Calculated properties

crystal; functional; remark; refractive index at 633 nm
indium gallium tin oxide glass (In0.57Ga0.24Sn0.19O1.595); r2SCAN with HSE06's shift; a learned potential made the glass; 2.082
amorphous Zn69Hf26Si5 oxide; r2SCAN with HSE06's shift; a learned potential made the glass; 1.978
indium tin zinc oxide glass (In0.38Sn0.35Zn0.27O1.54); r2SCAN with HSE06's shift; a learned potential made the glass; 2.116
tin zinc indium oxide glass (Sn0.54Zn0.37In0.09O1.585); r2SCAN with HSE06's shift; a learned potential made the glass; 2.086
amorphous Si56C44 at 2.342 g/cm³; r2SCAN with HSE06's shift; "a learned potential made the glass; this method failed a lab check: refractive index"; 3.020
Si0.461B0.258C0.281:H glass (11 at.% H, ρ = 2.275 g/cm³); r2SCAN with HSE06's shift; "a learned potential made the glass; this method failed a lab check: refractive index"; 3.357
indium tin gallium oxide glass (In0.39Sn0.35Ga0.26O1.675); r2SCAN with HSE06's shift; a learned potential made the glass; 2.063
amorphous In51Si29Zn15Ga5 oxide; r2SCAN with HSE06's shift; a learned potential made the glass; 1.879
Si–C–N–O glass (65 at.% Si, 8 at.% C, 18 at.% N and 9 at.% O, ρ = 2.671 g/cm³); r2SCAN with HSE06's shift; "a learned potential made the glass; this method failed a lab check: refractive index"; 3.241
Zn0.57In0.24Hf0.14Al0.05Ox glass; r2SCAN with HSE06's shift; a learned potential made the glass; 2.016
In0.74Si0.26Ox glass; r2SCAN with HSE06's shift; a learned potential made the glass; 1.946
Si–O–H glass (53 at.% Si, 10 at.% O and 37 at.% H, ρ = 1.941 g/cm³); r2SCAN with HSE06's shift; "a learned potential made the glass; this method failed a lab check: refractive index"; 2.832
Sn0.52Zn0.28Al0.2Ox glass; r2SCAN with HSE06's shift; a learned potential made the glass; 1.986
amorphous Zn70Si16In14 oxide; r2SCAN with HSE06's shift; a learned potential made the glass; 1.930